Simulation summary

| crystal | symmetry | system | functional | mean lattice thermal conductivity in r2SCAN+U at 300 K [W/(m K)] | lattice thermal conductivity in its worst direction at 300 K by the Boltzmann equation in r2SCAN+U [W/(m K)] | ratio of the best direction's lattice thermal conductivity to the worst's at 300 K by the Boltzmann equation in r2SCAN+U | mean width of the phonons, as a share of their frequency, at 300 K by the Boltzmann equation in r2SCAN+U [%] | share of the lattice thermal conductivity that is tunnelling between modes at 300 K by the Boltzmann equation in r2SCAN+U [%] |
|---|---|---|---|---|---|---|---|---|
| Na$_3$Ga$_2$V$_3$O$_{12}$ | C2/c | temperature: 300 | Boltzmann equation in r2SCAN+U | 1.50 | 1.28 | 1.44 | 5.03 | 49.91 |